Calculated properties

K2PrBr5 [Pnma, orthorhombic], temperature: 300 K by r2SCAN+rVV10 => median heat-carrier MFP 12 nm, thermal-conductivity-weighted median phonon group velocity 1.5 km/s, median relaxation time τ of the heat carriers 7.1 ps
sarcopside Fe3(PO4)2 [P21/c], at 600 K by r2SCAN+U => median heat-carrier MFP 14 nm, thermal-conductivity-weighted median phonon group velocity 3.0 km/s, median relaxation time τ of the heat carriers 3.6 ps